Computed values

Within r2SCAN shifted to the HSE06 gap, the sodium aluminum oxide Na14Al4O13 (space group P21/c, monoclinic) is found to have an absorption threshold for vertical transitions at α = 1 μm⁻¹ of 4.45 eV, a calculated absorption onset energy minus bandgap of 0.31 eV, an absorption threshold for vertical transitions at α = 10 μm⁻¹ of 5.22 eV, a direct contribution to the absorption coefficient at 589 nm of 0.00 per μm and an ideal solar cell efficiency for a 0.5 μm thick absorber with direct absorption only of 0.0 %.